Calculated properties

CuFeZr2 [Fm-3m, no. 225]; DFT-r2SCAN; number of electrons in occupied 4d states per Zr atom 3.2; centre of gravity of the occupied Zr 4d states with respect to the Fermi energy -2.07 eV; number of electrons in occupied 3d states per Fe atom 6.9; centre of gravity of the occupied Fe 3d states with respect to the Fermi energy -1.70 eV; number of electrons in occupied 3d states per Cu atom 9.6; centre of gravity of the occupied Cu 3d states with respect to the Fermi energy -3.44 eV
Li4(O2)9 [P21/c]; DFT-r2SCAN; number of electrons in occupied 2p states per O atom 4.0; occupied O 2p band centre relative to the VBM -5.79 eV
MnN2H6Br2 [C2/m, no. 12]; r²SCAN+U+rVV10; number of electrons in occupied 4p states per Br atom 5.7; occupied Br 4p band centre relative to the VBM -2.09 eV
AgCaSb [P63/mmc, no. 194]; r²SCAN+rVV10; number of electrons in occupied 4d states per Ag atom 9.9; centre of gravity of the occupied Ag 4d states with respect to the Fermi energy -5.74 eV; number of electrons in occupied 5s states per Sb atom 1.7; centre of gravity of the occupied Sb 5s states with respect to the Fermi energy -10.15 eV; number of electrons in occupied 5p states per Sb atom 4.7; centre of gravity of the occupied Sb 5p states with respect to the Fermi energy -3.02 eV
ordered Cs0.5Rb1.5InI3 [C2/m, no. 12]; r²SCAN+rVV10; number of electrons in occupied 5p states per Cs atom 6.0; occupied Cs 5p band centre relative to the VBM -7.65 eV; number of electrons in occupied 4p states per Rb atom 6.0; occupied Rb 4p band centre relative to the VBM -10.32 eV; number of electrons in occupied 5s states per In atom 2.0; occupied In 5s band centre relative to the VBM -2.44 eV
Rh7Hf4Si6 [Im-3m, no. 229]; DFT-r2SCAN; number of electrons in occupied 5d states per Hf atom 3.0; centre of gravity of the occupied Hf 5d states with respect to the Fermi energy -3.66 eV; number of electrons in occupied 4d states per Rh atom 8.3; centre of gravity of the occupied Rh 4d states with respect to the Fermi energy -3.87 eV; number of electrons in occupied 3p states per Si atom 2.9; centre of gravity of the occupied Si 3p states with respect to the Fermi energy -4.44 eV
Mg5HfPt6 [Cmmm]; DFT-r2SCAN; number of electrons in occupied 5d states per Hf atom 3.1; centre of gravity of the occupied Hf 5d states with respect to the Fermi energy -3.88 eV; number of electrons in occupied 5d states per Pt atom 9.2; centre of gravity of the occupied Pt 5d states with respect to the Fermi energy -3.78 eV
Pb2KCs2Cl7 [I4/mmm, no. 139]; r²SCAN+rVV10; number of electrons in occupied 5p states per Cs atom 6.0; occupied Cs 5p band centre relative to the VBM -7.88 eV; number of electrons in occupied 3p states per K atom 6.0; occupied K 3p band centre relative to the VBM -13.83 eV; number of electrons in occupied 6s states per Pb atom 1.9; occupied Pb 6s band centre relative to the VBM -6.50 eV
Y4Ge2N [I4/mmm, no. 139]; DFT-r2SCAN; number of electrons in occupied 2p states per N atom 4.1; centre of gravity of the occupied N 2p states with respect to the Fermi energy -4.17 eV
GaMgLa [Pnma, no. 62]; DFT-r2SCAN; number of electrons in occupied 4p states per Ga atom 2.5; centre of gravity of the occupied Ga 4p states with respect to the Fermi energy -1.42 eV
Zr6TiNb [I4/mmm]; DFT-r2SCAN; number of electrons in occupied 4d states per Zr atom 3.1; centre of gravity of the occupied Zr 4d states with respect to the Fermi energy -1.31 eV; number of electrons in occupied 3d states per Ti atom 2.8; centre of gravity of the occupied Ti 3d states with respect to the Fermi energy -1.09 eV; number of electrons in occupied 4d states per Nb atom 4.4; centre of gravity of the occupied Nb 4d states with respect to the Fermi energy -1.41 eV
Zn2MnRa2As2O2 [I4/mmm, no. 139]; DFT-r2SCAN; number of electrons in occupied 3d states per Mn atom 5.2; centre of gravity of the occupied Mn 3d states with respect to the Fermi energy -4.15 eV; number of electrons in occupied 3d states per Zn atom 10; centre of gravity of the occupied Zn 3d states with respect to the Fermi energy -8.18 eV; number of electrons in occupied 4s states per As atom 1.8; centre of gravity of the occupied As 4s states with respect to the Fermi energy -11.62 eV
Sc10Ge3Sb3 [P-62m]; DFT-r2SCAN; number of electrons in occupied 3d states per Sc atom 1.9; centre of gravity of the occupied Sc 3d states with respect to the Fermi energy -1.75 eV; number of electrons in occupied 4s states per Ge atom 1.5; centre of gravity of the occupied Ge 4s states with respect to the Fermi energy -8.71 eV; number of electrons in occupied 4p states per Ge atom 3.4; centre of gravity of the occupied Ge 4p states with respect to the Fermi energy -2.53 eV
AlBiO3 [P21/c, no. 14]; DFT-r2SCAN; number of electrons in occupied 2p states per O atom 5.1; occupied O 2p band centre relative to the VBM -2.75 eV
La2NiPdO6 [C2/m]; r²SCAN+U; number of electrons in occupied 5d states per La atom 1.1; occupied La 5d band centre relative to the VBM -2.86 eV; number of electrons in occupied 4f states per La atom 0.2; occupied La 4f band centre relative to the VBM -2.01 eV; number of electrons in occupied 3d states per Ni atom 8.1; occupied Ni 3d band centre relative to the VBM -2.83 eV
C15H13NO3 [P-1, no. 2]; r²SCAN+rVV10; number of electrons in occupied 2p states per N atom 1.8; occupied N 2p band centre relative to the VBM -8.31 eV
Re2N [P63/mmc]; DFT-r2SCAN; number of electrons in occupied 5d states per Re atom 5.6; centre of gravity of the occupied Re 5d states with respect to the Fermi energy -4.46 eV; number of electrons in occupied 2p states per N atom 4.1; centre of gravity of the occupied N 2p states with respect to the Fermi energy -7.13 eV
CaLaAu2Sb2 [P63/mmc]; r²SCAN+rVV10; number of electrons in occupied 5s states per Sb atom 1.7; centre of gravity of the occupied Sb 5s states with respect to the Fermi energy -9.66 eV; number of electrons in occupied 5p states per Sb atom 4.1; centre of gravity of the occupied Sb 5p states with respect to the Fermi energy -2.81 eV
Ca8Ag2Ga [C2/m]; DFT-r2SCAN; number of electrons in occupied 4d states per Ag atom 9.9; centre of gravity of the occupied Ag 4d states with respect to the Fermi energy -4.91 eV; number of electrons in occupied 4s states per Ga atom 1.7; centre of gravity of the occupied Ga 4s states with respect to the Fermi energy -5.74 eV; number of electrons in occupied 4p states per Ga atom 3.8; centre of gravity of the occupied Ga 4p states with respect to the Fermi energy -1.15 eV
C17H8Br2O3 [C2/c, no. 15]; r²SCAN+rVV10; number of electrons in occupied 2p states per C atom 2.6; occupied C 2p band centre relative to the VBM -4.95 eV; number of electrons in occupied 1s states per H atom 0.7; occupied H 1s band centre relative to the VBM -6.14 eV; number of electrons in occupied 2p states per O atom 4.3; occupied O 2p band centre relative to the VBM -4.67 eV
EuCuC2O6 [C2/c, no. 15]; r²SCAN+U; number of electrons in occupied 5d states per Eu atom 1.0; centre of gravity of the occupied Eu 5d states with respect to the Fermi energy -5.73 eV; number of electrons in occupied 4f states per Eu atom 6.5; centre of gravity of the occupied Eu 4f states with respect to the Fermi energy -0.79 eV; number of electrons in occupied 3d states per Cu atom 9.6; centre of gravity of the occupied Cu 3d states with respect to the Fermi energy -2.74 eV
Au2Pt3La [P6/mmm, no. 191]; DFT-r2SCAN; number of electrons in occupied 5d states per Au atom 9.6; centre of gravity of the occupied Au 5d states with respect to the Fermi energy -4.93 eV
Ga2Zn6La [P4/mmm, no. 123]; DFT-r2SCAN; number of electrons in occupied 5d states per La atom 2.5; centre of gravity of the occupied La 5d states with respect to the Fermi energy -2.52 eV; number of electrons in occupied 4f states per La atom 0.2; centre of gravity of the occupied La 4f states with respect to the Fermi energy -1.52 eV; number of electrons in occupied 3d states per Zn atom 10; centre of gravity of the occupied Zn 3d states with respect to the Fermi energy -7.92 eV
RbAgAuBr6 [P1]; r²SCAN+rVV10; number of electrons in occupied 4p states per Br atom 5.4; occupied Br 4p band centre relative to the VBM -2.01 eV
La2Rh5C3 [P4/mbm]; DFT-r2SCAN; number of electrons in occupied 2p states per C atom 3.1; centre of gravity of the occupied C 2p states with respect to the Fermi energy -5.21 eV
Rh2GaBa5O11 [Pnma, no. 62]; DFT-r2SCAN; number of electrons in occupied 4d states per Rh atom 6.8; occupied Rh 4d band centre relative to the VBM -3.93 eV; number of electrons in occupied 2p states per O atom 5.1; occupied O 2p band centre relative to the VBM -2.79 eV
SnMn2TlO6 [P1, no. 1]; r²SCAN+U; number of electrons in occupied 5s states per Sn atom 0.7; occupied Sn 5s band centre relative to the VBM -7.34 eV; number of electrons in occupied 5p states per Sn atom 0.9; occupied Sn 5p band centre relative to the VBM -4.96 eV; number of electrons in occupied 2p states per O atom 5.0; occupied O 2p band centre relative to the VBM -3.64 eV
NiGe2 [Fm-3m, no. 225]; DFT-r2SCAN; number of electrons in occupied 3d states per Ni atom 8.9; centre of gravity of the occupied Ni 3d states with respect to the Fermi energy -2.71 eV; number of electrons in occupied 4s states per Ge atom 1.5; centre of gravity of the occupied Ge 4s states with respect to the Fermi energy -8.99 eV; number of electrons in occupied 4p states per Ge atom 2.7; centre of gravity of the occupied Ge 4p states with respect to the Fermi energy -4.45 eV
ZnPdIrLa2 [P4/nmm, no. 129]; DFT-r2SCAN; number of electrons in occupied 5d states per La atom 2.1; centre of gravity of the occupied La 5d states with respect to the Fermi energy -2.36 eV; number of electrons in occupied 4f states per La atom 0.2; centre of gravity of the occupied La 4f states with respect to the Fermi energy -2.01 eV; number of electrons in occupied 5d states per Ir atom 8.1; centre of gravity of the occupied Ir 5d states with respect to the Fermi energy -2.33 eV
Bi2FeSnO6 [P21/c]; r²SCAN+U; number of electrons in occupied 5s states per Sn atom 0.6; occupied Sn 5s band centre relative to the VBM -7.61 eV; number of electrons in occupied 5p states per Sn atom 0.9; occupied Sn 5p band centre relative to the VBM -5.25 eV; number of electrons in occupied 2p states per O atom 5.1; occupied O 2p band centre relative to the VBM -3.54 eV
LaIr3Si2 [P6/mmm]; DFT-r2SCAN; number of electrons in occupied 3p states per Si atom 2.7; centre of gravity of the occupied Si 3p states with respect to the Fermi energy -4.76 eV
Zr(NH3)F4 [P-1]; r²SCAN+rVV10; number of electrons in occupied 2p states per F atom 5.6; occupied F 2p band centre relative to the VBM -2.63 eV